r²SCAN run on NaMg4SbBi2 (No. 123) finished: wavenumber of the lowest-lying optical phonon at the Brillouin zone centre (negative if imaginary) = -40.96 cm-1